Calculated properties

K2UGeO6 in #84
functional: DFT (r2SCAN)
ΔE_hull: 0.0 meV atom⁻¹
cohesive energy: 5.39 eV per atom
mass per unit volume: 4.96 g/cm^3
E_form (SOC): -2.594 eV per atom

Cs2AuTaSe4 in #70
functional: r2SCAN+rVV10
ΔE_hull: 8 meV atom⁻¹
cohesive energy: 4.14 eV per atom
mass per unit volume: 5.91 g/cm^3
E_form (SOC): -1.072 eV per atom